Simulation summary

BeYSiN3 (Cc) by r2SCAN => formation energy -1.50 eV per atom